- trigonal MgNi2O3 [#164], at a temperature of 600 K: r²SCAN+U 50% quantile of the κL-weighted phonon frequency distribution for a 100 nm grain size 151 1/cm, 90% quantile of the κL-weighted phonon frequency distribution for a 100 nm grain size 366 1/cm
- orthorhombic BaEu2ZnO5 [#62], at a temperature of 300 K: r²SCAN 50% quantile of the κL-weighted phonon frequency distribution for a 100 nm grain size 54 1/cm, 90% quantile of the κL-weighted phonon frequency distribution for a 100 nm grain size 244 1/cm
- orthorhombic Ca3Al2As4 [#58], at a temperature of 600 K: r²SCAN 50% quantile of the κL-weighted phonon frequency distribution for a 100 nm grain size 74 1/cm, 90% quantile of the κL-weighted phonon frequency distribution for a 100 nm grain size 179 1/cm